Simulation summary

DFT (r2SCAN) run on NaMgAgF₆ (space group P312, No. 149) finished: density = 3.781 g/cm³, mean distance to the nearest neighbour = 2.037 Å, lattice constant a = 5.375 Å, lattice constant c = 4.724 Å, mean distance from the Ag site to its 6 nearest neighbours = 2.091 Å
hybrid DFT (HSE06) run on Hf₄As₈O₂₇ (space group P1, No. 1) finished: computed least direct gap = 4.96 eV, computed band gap with spin-orbit coupling = 4.90 eV
DFT (r2SCAN) run on beta-calcium tetraborate, at 600 K finished: lattice thermal conductivity within one 100 nm grain (a) = 3.6 W/(m K), lattice thermal conductivity within one 100 nm grain (b) = 5.3 W/(m K), lattice thermal conductivity within one 100 nm grain (c) = 5.3 W/(m K)
r2SCAN+rVV10 run on Rb₃Ga₂As₂ (112̄3) surface (space group R3̄m, No. 166) finished: work function = 1.98 eV
PET-OMAD-S (machine-learned potential) run on Ta3Ga (space group Pmmn) (remark: without LO-TO splitting) finished: top optical phonon = 214 cm-1
r2SCAN+rVV10 run on Sr₂Rh₃AuBi₄ (space group P4̄m2, No. 115) finished: interband ε2 (3 eV) = 7.3, interband ε2 (5 eV) = 7.6
DFT (r2SCAN) run on Sr₂PtZn (space group P2₁/m, No. 11) finished: states at the Fermi level = 0.57 per eV per atom
r2SCAN+rVV10 run on alpha-NaFeO2-type KCeS₂ (101̄1) surface, terminated by a half layer of K over S finished: filled surface states above valence top = 0.18 eV, tensile surface stress averaged over directions = 0.2 N/m
PET-OMat-S (machine-learned potential) run on CaLa₂Au (space group R3̄m, No. 166) finished: lowest optical phonon at the zone centre (negative if imaginary) = 50.18 cm⁻¹
PBEsol+DMFT at 600 K with a fixed double counting, paramagnetic run on Fe₃Ni (space group P4/mmm, No. 123) finished: paramagnet's gap by DMFT = 0.0 eV, largest instantaneous local moment along one axis by DMFT = 2.57 μB, lasting local moment by DMFT = 2.20 μB
DFT (r2SCAN) run on Ba₂YF₇ (space group C2/c, No. 15) finished: mean Bader charge (Ba) = 1.72 e, mean Bader charge (Y) = 2.42 e, mean Bader charge (F) = -0.84 e
LMBJ run on Na₃TeF (space group Pm3̄m, No. 221) finished: computed smallest direct gap = 4.858 eV
DFT (r2SCAN) run on Sc₅Se₄ (space group I4/m, No. 87) finished: shear modulus = 25.6 GPa, Young's modulus = 67.7 GPa, Poisson ratio = 0.32, density = 4.29 g/cm³, hydrostatic bulk modulus = 62.7 GPa, universal anisotropy index = 0.96
hybrid DFT (HSE06) run on UHTeBr (space group R3m, No. 160) finished: computed least direct gap = 0.86 eV
MS-PBEl run on cobalt phosphosulfide (space group Pmn2₁, No. 31), -1% uniaxial strain along [100] finished: energy relative to the unstrained cell = 1.126 meV/atom, uniaxial stress, positive in tension = -2.579 GPa
hybrid DFT (HSE06) run on FeV₃O₈ (space group P1̄, No. 2) finished: computed least direct gap = 2.37 eV
r2SCAN with HSE06 band edges run on SrBi₂O₆ (space group P3̄1m, No. 162), bismuth interstitial (Biᵢ) (remark: further charges may be stable) finished: transition level above valence band (+3/+2) = 2.03 eV, transition level above valence band (+2/+1) = 2.12 eV, transition level below conduction band (+2/+1) = 0.65 eV, transition level above valence band (+1/0) = 2.72 eV, transition level below conduction band (+1/0) = 0.05 eV
r2SCAN+U run on Ba₃MnGe₂O₈ (space group P3̄m1, No. 164) finished: energy above hull = 4 meV/atom, density = 5.71 g/cm³
r2SCAN+DMFT at 600 K, paramagnetic run on perovskite SrRhO₃, double counting: following, bands: r2scan, kelvin: 600 finished: paramagnet's gap by DMFT = 0.0 eV, mass enhancement by DMFT = 1.22, electronic heat capacity coefficient γ by DMFT, per formula unit = 8.6 mJ/(mol K²), paramagnet's largest lasting local moment along one axis by DMFT = 0.23 μB, largest instantaneous local moment along one axis by DMFT = 1.35 μB
r2SCAN+U run on GeVO4 (space group I41md), at 600 K finished: lattice thermal conductivity within one 100 nm grain (a) = 5.9 W/(m K), lattice thermal conductivity within one 100 nm grain (b) = 5.9 W/(m K), lattice thermal conductivity within one 100 nm grain (c) = 7.8 W/(m K)
DFT (r2SCAN) run on Pb₂Hg₂ZnS₅ (space group I4̄m2, No. 119) finished: lowest optical phonon at the zone centre (negative if imaginary) = -47.38 cm⁻¹
r2SCAN + SOC run on magnesium tin nitride (space group I4̄2d, No. 122) finished: undoped Seebeck coefficient (a, 900 K) = -610 μV/K, undoped Seebeck coefficient (c, 900 K) = -597 μV/K
DFT (r2SCAN) run on LaZnSn (space group P6̄m2, No. 187) finished: permittivity at 633 nm (ε1) = 2.8, permittivity at 633 nm (ε2) = 16
DFT (r2SCAN) run on CA2 (space group Pmn2₁, No. 31) (remark: elastically unstable) finished: elastic constant (C44) = -3.6 GPa, elastic constant (C55) = 9.4 GPa, elastic constant (C66) = 16.4 GPa